DFT results

| Compound | Space group | Functional | Result |
|---|---|---|---|
| BaTi2TeO8 | C2/m | r²SCAN shifted to the HSE06 gap | zero-frequency electronic refractive index 1.82; optical permittivity ε_opt 3.33; index of refraction at 589 nm 1.86; long-wavelength Δn 0.145; birefringence Δn at 589 nm 0.155; Abbe value 37 |
| TlInSnBr6 | P312 | r²SCAN+rVV10 shifted to the HSE06 gap | zero-frequency electronic refractive index 2.08; optical permittivity ε_opt 4.33; index of refraction at 589 nm 2.19; long-wavelength Δn 0.035; birefringence Δn at 589 nm 0.036; lowest photon energy with direct absorption coefficient α_dir ≥ 1 μm⁻¹ 3.01 eV |
| Ra2LaBiO6 | R-3 | r²SCAN shifted to the HSE06 gap | zero-frequency electronic refractive index 2.05; optical permittivity ε_opt 4.19; index of refraction at 589 nm 2.10; long-wavelength Δn 0.012; birefringence Δn at 589 nm 0.013; Abbe value 25 |
| CuGaZrS3 | Cmcm | r²SCAN shifted to the HSE06 gap | zero-frequency electronic refractive index 3.21; optical permittivity ε_opt 10.3; index of refraction at 589 nm 3.65; long-wavelength Δn 0.174; birefringence Δn at 589 nm 0.501; lowest photon energy with direct absorption coefficient α_dir ≥ 1 μm⁻¹ 1.51 eV |
| Cs2LiScBr6 | R-3m | r²SCAN+rVV10 shifted to the HSE06 gap | zero-frequency electronic refractive index 1.84; optical permittivity ε_opt 3.37; index of refraction at 589 nm 1.88; long-wavelength Δn 0.005; birefringence Δn at 589 nm 0.006; Abbe value 26 |
| BaGeSe3 | Cmce | r²SCAN+rVV10 shifted to the HSE06 gap | zero-frequency electronic refractive index 2.71; optical permittivity ε_opt 7.33; index of refraction at 589 nm 3.25; long-wavelength Δn 0.811; birefringence Δn at 589 nm 1.726; lowest photon energy with direct absorption coefficient α_dir ≥ 1 μm⁻¹ 1.87 eV |
| Ac2PtO4 | Cmce | r²SCAN shifted to the HSE06 gap | zero-frequency electronic refractive index 2.47; optical permittivity ε_opt 6.09; index of refraction at 589 nm 3.28; long-wavelength Δn 0.488; birefringence Δn at 589 nm 1.501; lowest photon energy with direct absorption coefficient α_dir ≥ 1 μm⁻¹ 2.17 eV |
| C18H20Ag2N8 | P-1 | r²SCAN+rVV10 shifted to the HSE06 gap | zero-frequency electronic refractive index 1.78; optical permittivity ε_opt 3.16; index of refraction at 589 nm 1.82; long-wavelength Δn 0.269; birefringence Δn at 589 nm 0.291; Abbe value 25 |
| K3Gd(BH4)6 | P2_1/c | r²SCAN shifted to the HSE06 gap | zero-frequency electronic refractive index 1.56; optical permittivity ε_opt 2.45; index of refraction at 589 nm 1.58; long-wavelength Δn 0.003; birefringence Δn at 589 nm 0.003; Abbe value 53 |
| RbY(SeO3)Cl2 | P-1 | r²SCAN shifted to the HSE06 gap | zero-frequency electronic refractive index 1.65; optical permittivity ε_opt 2.74; index of refraction at 589 nm 1.68; long-wavelength Δn 0.053; birefringence Δn at 589 nm 0.057; Abbe value 43 |
| Li4Fe2O5 | Cmmm | r²SCAN+U shifted to the HSE06 gap | zero-frequency electronic refractive index 2.04; optical permittivity ε_opt 4.16; index of refraction at 589 nm 2.13; long-wavelength Δn 0.089; birefringence Δn at 589 nm 0.112; Abbe value 16 |
| C16H12N8S2 | P-1 | r²SCAN+rVV10 shifted to the HSE06 gap | zero-frequency electronic refractive index 1.99; optical permittivity ε_opt 3.96; index of refraction at 589 nm 2.15; long-wavelength Δn 0.415; birefringence Δn at 589 nm 0.674; lowest photon energy with direct absorption coefficient α_dir ≥ 1 μm⁻¹ 2.82 eV |
| HfH2Po | R3m | r²SCAN shifted to the HSE06 gap+SOC | zero-frequency electronic refractive index 4.58; optical permittivity ε_opt 20.9; index of refraction at 589 nm 3.45; long-wavelength Δn 0.552; birefringence Δn at 589 nm 0.995; lowest photon energy with direct absorption coefficient α_dir ≥ 1 μm⁻¹ 0.68 eV |
| chromium(III) sulfide | R-3m | r²SCAN+rVV10 shifted to the HSE06 gap | zero-frequency electronic refractive index 2.97; optical permittivity ε_opt 8.82; index of refraction at 589 nm 3.50; long-wavelength Δn 0.294; birefringence Δn at 589 nm 0.346; lowest photon energy with direct absorption coefficient α_dir ≥ 1 μm⁻¹ 2.38 eV |
| Bi4Cu4S9 | Pnma | r²SCAN shifted to the HSE06 gap | zero-frequency electronic refractive index 3.42; optical permittivity ε_opt 11.7; index of refraction at 589 nm 4.52; long-wavelength Δn 0.218; birefringence Δn at 589 nm 0.324; lowest photon energy with direct absorption coefficient α_dir ≥ 1 μm⁻¹ 1.77 eV |
| Rb2CeTeO6 | Fm-3m | r²SCAN shifted to the HSE06 gap | zero-frequency electronic refractive index 2.00; optical permittivity ε_opt 4.01; index of refraction at 589 nm 2.08; Abbe value 16; lowest photon energy with direct absorption coefficient α_dir ≥ 1 μm⁻¹ 3.47 eV; calculated absorption threshold measured from the band-gap energy 0.36 eV |
| NpHICl | R3m | r²SCAN+rVV10 shifted to the HSE06 gap | zero-frequency electronic refractive index 2.11; optical permittivity ε_opt 4.47; index of refraction at 589 nm 2.18; long-wavelength Δn 0.075; birefringence Δn at 589 nm 0.094; Abbe value 22 |
| C8H12FeKN8 | C2/c | r²SCAN+rVV10 shifted to the HSE06 gap | zero-frequency electronic refractive index 1.62; optical permittivity ε_opt 2.63; index of refraction at 589 nm 1.64; long-wavelength Δn 0.016; birefringence Δn at 589 nm 0.016; Abbe value 41 |
| SrY2TiN4 | Cmcm | r²SCAN shifted to the HSE06 gap | zero-frequency electronic refractive index 2.53; optical permittivity ε_opt 6.40; index of refraction at 589 nm 2.72; long-wavelength Δn 0.062; birefringence Δn at 589 nm 0.067; lowest photon energy with direct absorption coefficient α_dir ≥ 1 μm⁻¹ 2.78 eV |
| C6H22B10Ge2 | P2/c | r²SCAN+rVV10 shifted to the HSE06 gap | zero-frequency electronic refractive index 1.79; optical permittivity ε_opt 3.20; index of refraction at 589 nm 1.82; long-wavelength Δn 0.020; birefringence Δn at 589 nm 0.023; Abbe value 40 |
| Ag4TeSe2 | P1 | r²SCAN shifted to the HSE06 gap | zero-frequency electronic refractive index 3.60; optical permittivity ε_opt 12.9; index of refraction at 589 nm 3.60; long-wavelength Δn 1.160; birefringence Δn at 589 nm 0.496; lowest photon energy with direct absorption coefficient α_dir ≥ 1 μm⁻¹ 1.14 eV |
| CsNa2TlCl6 | R3 | r²SCAN+rVV10 shifted to the HSE06 gap | zero-frequency electronic refractive index 1.76; optical permittivity ε_opt 3.09; index of refraction at 589 nm 1.81; long-wavelength Δn 0.003; birefringence Δn at 589 nm 0.003; Abbe value 18 |
| LaBiS3 | P2_1/c | r²SCAN+rVV10 shifted to the HSE06 gap | zero-frequency electronic refractive index 2.93; optical permittivity ε_opt 8.57; index of refraction at 589 nm 3.29; long-wavelength Δn 0.193; birefringence Δn at 589 nm 0.301; lowest photon energy with direct absorption coefficient α_dir ≥ 1 μm⁻¹ 2.51 eV |
| Na5WO4N | Cmc2_1 | r²SCAN shifted to the HSE06 gap | zero-frequency electronic refractive index 1.80; optical permittivity ε_opt 3.23; index of refraction at 589 nm 1.84; long-wavelength Δn 0.076; birefringence Δn at 589 nm 0.078; Abbe value 27 |